Crystal, Symmetry, Theory, Result
Ba2Mg4InGa3, P-4m2, r²SCAN, R(450 nm) 52 %; R(550 nm) 48 %; R(633 nm) 46 %; R(650 nm) 45 %
B20 TcSi, -, r²SCAN, "ρph(300 K) along the best-conducting direction (r2SCAN, SOC-corrected where applicable) 67.33 μΩ-cm"
silver(I) selenite, P21/c, r²SCAN, Frohlich constant for electrons 2.62; electron polaron binding energy Ep 85 meV; conduction-band polaron mass 1.6 mₑ; effective longitudinal optical phonon frequency 31 meV
Sc2SSe2, R-3m, DD-RSH-CAM, theoretical bandgap energy 2.20 eV
Y2In3Ga3N8, P3m1, GGA-PBEsol, E_f -0.50 eV atom⁻¹
KSbP2S6, P21, r2SCAN shifted to the HSE06 gap, long-wavelength limit of the optical refractive index n∞ 2.37; high-frequency dielectric constant 5.62; index of refraction at 589 nm 2.52; birefringence in the long-wavelength limit 0.181; birefringence at a wavelength of 589 nm 0.213; Abbe value 12
MgSnF4, P-1, r²SCAN, mean Bader charge on magnesium atoms 1.80 e; mean Bader charge on tin atoms 1.62 e; mean Bader charge on fluorine atoms -0.85 e
Rb2PtF6, Fm-3m, r²SCAN, lowest zone-centre optic mode frequency (negative when imaginary) 71.09 1/cm